DFT results

## Ba<sub>2</sub>HfS<sub>4</sub> (space group I4/mmm), neutral Ba monovacancy, under barium-rich conditions
r2SCAN+rVV10 results
change in net magnetisation: 0.0 μB

## Sr<sub>4</sub>Ga<sub>2</sub>O<sub>7</sub> (space group P2<sub>1</sub>/c), neutral Sr monovacancy, 4e site (0.09, 0.21, 0.99), under Sr-rich conditions
r2SCAN results
change in net magnetisation: 0.0 μB

## Y(SeO<sub>4</sub>)F (space group C2/m), neutral Se monovacancy, under selenium-rich conditions
r2SCAN results
change in net magnetisation: 0.0 μB

## Ba<sub>5</sub>Co<sub>5</sub>O<sub>14</sub> (space group C2), neutral Ba monovacancy, 4c site (0.17, 0.48, 0.42), under Ba-rich conditions
r2SCAN+U results
change in net magnetisation: 2 μB